Calculated properties

GGA-PBEsol predicts that In4GaSb4As in Imm2, orthorhombic has a unit cell volume of 640.6 Å³ and a number of formula units Z of 2. SevenNet-l3i5 (machine-learned potential) predicts that intermetallic Mg2Cd3AgCu2 in C222, orthorhombic has a unit cell volume (Z = 2) of 286.4 Å³ and a volume per atom of 17.90 Å³. SCAN+rVV10 gives mercury sulfide (HgS) in C2, monoclinic a unit cell volume (Z = 6) of 294.3 Å³. r²SCAN predicts that barium tellurate (BaTeO4) in Pbcn, orthorhombic has a volume of the conventional unit cell (Z = 4) of 412.6 Å³ and a volume per atom of 17.19 Å³. GGA-PBEsol gives intermetallic TiCr2 in Fd-3m, cubic a unit-cell volume (Z = 8) of 311.5 Å³ and a volume per atom of 12.98 Å³. PET-OMat-S (machine-learned potential) gives wurtzite magnesium selenide in P63mc, hexagonal a unit cell volume (4 atoms) of 107.8 Å³. r²SCAN gives KTlAl2O4 in Pbca a unit cell volume (Z = 8) of 942.7 Å³. GGA-PBEsol predicts that intermetallic RhPtNiAl3 in P3m1, trigonal has a unit cell volume (6 atoms) of 78.92 Å³. r²SCAN+rVV10 gives TlScZr2S6 (thallium scandium zirconium sulfide) in P63/mcm, hexagonal a unit cell volume (Z = 2) of 543.0 Å³. r²SCAN gives SrOs2As2 (strontium osmium arsenide) in I4/mmm, tetragonal a unit cell volume (Z = 2) of 202.1 Å³ and a volume per atom of 20.21 Å³. r²SCAN predicts that lithium hexafluorogallate (Li3GaF6) in Pna21, orthorhombic has a volume of the conventional unit cell of 392.4 Å³, a number of atoms in the cell of 40 and a volume per atom of 9.810 Å³. GGA-PBE gives intermetallic HfTaReZn in F-43m, cubic a cell volume V of 273.1 Å³ and a number of formula units Z of 4. PET-OMat-S (machine-learned potential) gives intermetallic Cr2PtPdNi2 in P4/mmm, tetragonal (remark: not the ground state) a volume of the unit cell of 75.70 Å³ and a number of formula units Z of 1. r²SCAN+rVV10 predicts that SbTeSe3 in P21/m, monoclinic has a conventional cell volume of 280.5 Å³ and a number of atoms in the cell of 10. PBE+D3(BJ) predicts that TiSeS in P-3m1, trigonal has a volume of the unit cell (Z = 2) of 114.8 Å³. r²SCAN gives HgAl2Te2Se2 in P1 a cell volume V (7 atoms) of 207.3 Å³. PET-OMAD-S+D3(BJ) (machine-learned potential) gives hexagonal LiO in P63/mmc a cell volume V (8 atoms) of 61.10 Å³ and a volume per atom of 7.638 Å³. r²SCAN predicts that MnFe5P (manganese iron phosphide) in P4/mmm, tetragonal (remark: doubtful: it relaxed to a cell whose proportions differ from the given one's by over 8%) has a volume of the conventional unit cell of 90.39 Å³ and a number of formula units Z of 1. GGA-PBE predicts that intermetallic W3Nb2 in Fmmm, orthorhombic has a unit cell volume (Z = 4) of 336.3 Å³ and a volume per atom of 16.82 Å³. r²SCAN gives intermetallic Mg3TaPt4 in P4/mmm, tetragonal a unit cell volume (8 atoms) of 125.4 Å³ and a volume per atom of 15.68 Å³. PET-MAD-S 1.6+D3(BJ) (machine-learned potential) gives Hf3Pt2S7Se3 in P3m1 a volume of the conventional unit cell (Z = 1) of 322.2 Å³. GGA-PBE gives TiNbCN in P4/mmm a unit cell volume of 41.89 Å³ and a number of formula units Z of 1. r²SCAN predicts that Pd10Au2SbAs in I4/mmm has a volume of the unit cell of 464.2 Å³ and a number of formula units Z of 2. r²SCAN gives TiHf2NbS8 (titanium hafnium niobium sulfide) in Cmm2, orthorhombic a unit cell volume (24 atoms) of 511.1 Å³.